Calculated properties

r2SCAN+rVV10 with independent particles and HSE06's gap, at 589 nm predicts that W4P4Se5S6 in P3 has a birefringence Δn at 589 nm for a photon energy below the direct gap of 0.696 and an index of refraction at λ = 589 nm (if hν is below the direct bandgap) of 3.33.
Experiment gives CaSeO4 (phase not stated) a formation enthalpy of -265.25 kcal/mol (298 K). HSE06+D3 gives scheelite-type calcium selenate a formation energy from the elements of -1.8 eV/atom.
In the lab, BeO (P63mc) shows a band gap of 10.6 eV. GW (G0W0 from PBEsol) gives wurtzite beryllium monoxide in No. 186 a theoretical band-gap energy of 10.4 eV.
r2SCAN predicts that MgMnSi in P4/nmm has a volumetric mass density of 3.56 g/cc, an energy above the lowest-energy combination of other phases of 33 meV per atom, an atomization energy per atom of 3.45 eV/atom and a DOS at E_F of 0.39 per eV per atom.